Simulation summary

Crystal, Space group, System, Theory, Remark, Result, measured
Sr5Ca4Mg, P4/mmm, -, r²SCAN, -, cohesive energy 1.89 eV/atom; density 2.19 g/cm³, -
cubic CdSe, Fm3̄m, under biaxial strain of -1% in the (001) plane, PBEsol, -, density 7.220 g/cm³; mean distance to the nearest neighbour 2.786 Å; shortest distance from Cd to its first shell of neighbours 2.786 Å; longest distance from Cd to its first shell of neighbours 2.836 Å; strain normal to the (001) plane 0.801 %, unstrained CdSe (P63mc): density 5.74 g/cm³ (300 K)
orthorhombic LuRhAl, Pnma, -, r²SCAN, -, electron phonon coupling lambda 0.49; three lowest branches share of lambda 29 %; superconducting temperature 0.74 K; superconducting temperature anisotropic 0.82 K; superconducting temperature by McMillan's formula 0.88 K; superconducting temperature by Allen and Dynes formula 0.90 K, -
orthorhombic SrHgGeSe₄, Ama2, T = 300 K, r²SCAN+rVV10, -, lattice thermal conductivity within one 100 nm grain (a) 0.43 W/(m K); lattice thermal conductivity within one 100 nm grain (b) 0.45 W/(m K); lattice thermal conductivity within one 100 nm grain (c) 0.54 W/(m K), -
tetragonal Ta₂MnRu₃, P4/mmm, -, r²SCAN, -, mean Bader basin volume (Ta) 12.9 Å³; mean Bader basin volume (Mn) 11.3 Å³; mean Bader basin volume (Ru) 18.2 Å³, -
corundum (Al₂O₃), -, defect pair of a carbon atom occupying an aluminum lattice site and a carbon atom occupying an aluminum lattice site, PBE0, the host may rearrange around C_Al–C_Al(0); C_Al–C_Al(0) may not be converged, binding energy (positive if they attract) (C_Al(0) + C_Al(0) → C_Al–C_Al(0)) 5.31 eV, -
Hf2N2Se, P-3m1, -, r²SCAN, -, bulk over shear modulus 1.91; longitudinal sound speed 5.27 km/s; transverse sound speed 2.93 km/s; mean sound speed 3.26 km/s; Debye temperature 394 K; minimum lattice thermal conductivity 1.0 W/(m K), -
SeF, P1, -, r²SCAN+rVV10, -, elastic constant (C24) -1.2 GPa; elastic constant (C25) 2.2 GPa; elastic constant (C26) -0.3 GPa; elastic constant (C34) -3.5 GPa; elastic constant (C35) -1.2 GPa; elastic constant (C36) 0.1 GPa, -
BaIrO3, C2/c, -, r²SCAN, -, plasma frequency 1.07 eV; rms Fermi velocity 1.23 ×10⁵ m/s; resistivity times mean free path 57.9 ×10⁻¹⁶ Ω m²; lowest plasma frequency 0.82 eV; highest plasma frequency 1.42 eV; resistivity times mean free path along best axis 35.8 ×10⁻¹⁶ Ω m², -
chalcopyrite GaAlAs2, I-42d, -, HSE06, -, calculated least direct gap 2.08 eV; calculated band gap with spin-orbit coupling 1.99 eV, -
monoclinic Cu₂CdGeTe₃Se, Cm, T = 300 K, r²SCAN+rVV10, -, median free path (heat carriers) 110 nm; median speed (heat carriers) 1.9 km/s; median lifetime (heat carriers) 52 ps, -
tetragonal NiAg₄, I4/mmm, -, r²SCAN, -, density 10.26 g/cm³; mean distance to the nearest neighbour 2.737 Å; lattice constant a 2.880 Å; lattice constant c 19.12 Å; mean distance from the Ag site to its 12 nearest neighbours 2.850 Å, -